Simulation summary

Task: estimate the r2SCAN+rVV10 result for Pt2 S1 Se3 [P-3m1].
Answer: volume of the unit cell 248.2 Å³, number of formula units Z 2 and volume per atom 20.68 Å³